Computed values

crystal	space group	method	result
Sc5GaN6	Pmmm	r2SCAN	unit cell volume 133.0 Å³; number of atoms in the cell 12
CdPd2Pt2	Immm, orthorhombic	HSE06	unit cell volume (Z = 2) 157.8 Å³; volume per atom 15.78 Å³
AlGaNP	Cm, monoclinic	MACE-MPA-0 (machine-learned potential)	unit cell volume 368.8 Å³; number of formula units Z 6
AuPd3Lu	P-1, triclinic	PBEsol	unit cell volume (Z = 2) 166.0 Å³; volume per atom 16.60 Å³
Ni3PtSi4	Pm	PBE	unit cell volume (8 atoms) 104.2 Å³
NiCoSi4	R-3m, rhombohedral	PBEsol	unit cell volume (hexagonal axes) 227.4 Å³; number of formula units Z 3; volume per atom 12.64 Å³
willemite (Zn2SiO4)	-	AM05	unit cell volume (hexagonal axes, Z = 18) 1576 Å³; volume per atom 12.51 Å³
Ni3P	P6_322, hexagonal	r2SCAN	unit cell volume 96.47 Å³; number of formula units Z 2; volume per atom 12.06 Å³